First-principles data

compound, space group, method, result
monoclinic SnCdAg2SeS3, Cm, r²SCAN, conventional cell volume 405.4 Å³; number of formula units Z 2; volume per atom 25.34 Å³
trigonal AgNaH2S2, P3m1, r²SCAN, conventional cell volume 114.3 Å³; number of formula units Z 1
hexagonal AlB2P3, P-6m2, PBE+D3(BJ), conventional cell volume 184.4 Å³; number of atoms in the cell 12
ThRh3, Pm-3m, LAK, conventional cell volume (Z = 1) 72.96 Å³
InGaSe2, P63mc, r2SCAN+D4, conventional cell volume 217.7 Å³; number of formula units Z 2; volume per atom 27.21 Å³
BiI3-type VI3, -, r2SCAN+rVV10, conventional cell volume (hexagonal axes) 822.2 Å³; number of formula units Z 6; volume per atom 34.26 Å³
rhombohedral intermetallic Ba2CoGa, R3m, SevenNet-l3i5 (machine-learned potential), conventional cell volume (hexagonal axes) 433.3 Å³; number of formula units Z 3
rhombohedral rubidium tantalum fluoride RbTaF6, R-3, r²SCAN, conventional cell volume (hexagonal axes) 390.0 Å³; number of atoms in the cell 24